DFT results

We ran r2SCAN+rVV10 on Bi1 In2 O6 Y1 (space group I4/mmm, no. 139) and found that its volume of the conventional unit cell is 255.6 Å³ and its number of formula units Z is 2.

We ran PBEsol on Ga3As2N (space group Cmc21) and found that its unit cell volume is 433.2 Å³ and its number of atoms in the cell is 24.

We ran rVV10 on WV2S5Te (space group Cm) and found that its conventional cell volume is 351.7 Å³ and its number of atoms in the cell is 18.

When inverse perovskite LiBaF$_3$ is calculated with PBEsol, the unit cell volume (Z = 1) is 62.56 Å³ and the volume per atom is 12.51 Å³.

When Ag3 Ru1 Sc4 (space group P4/mmm, no. 123) is calculated with PET-MAD-S 1.6 (machine-learned potential), the volume of the conventional unit cell is 152.0 Å³, the number of formula units Z is 1 and the volume per atom is 19.00 Å³.

We ran PBE on FeCoCuPb (space group F-43m) and found that its unit cell volume is 236.8 Å³, its number of formula units Z is 4 and its volume per atom is 14.80 Å³.

When Mg1 Zn1 Zr1 (space group P4/nmm, no. 129) is calculated with PET-MAD-S 1.6 (machine-learned potential) (remark: doubtful: it relaxed to a cell whose proportions differ from the given one's by over 8%), the cell volume V is 117.9 Å³ and the number of formula units Z is 2.

We ran rigid-ion Morse (force field) on O6 Sn1 Sr2 Zr1 (space group Fm$\bar{3}$m, no. 225) and found that its conventional cell volume (40 atoms) is 556.6 Å³.

When Cu1 Ir1 Ni6 Ru8 (space group C2/m, no. 12) is calculated with HSE12, the unit cell volume is 392.2 Å³ and the number of atoms in the cell is 32.

We ran PBE on Ga1 In1 O3 (space group R$\bar{3}$, no. 148) and found that its cell volume V (hexagonal axes) is 348.8 Å³, its number of atoms in the cell is 30 and its volume per atom is 11.63 Å³.

We ran r2SCAN on Hg1 S2 Te3 Zn4 (space group R3m, no. 160) and found that its unit cell volume (hexagonal axes) is 782.1 Å³ and its number of formula units Z is 3.

We ran MACE-MPA-0 (machine-learned potential) on Al2 N4 Sc1 Y1 (space group P4mm, no. 99) and found that its unit-cell volume (8 atoms) is 90.27 Å³.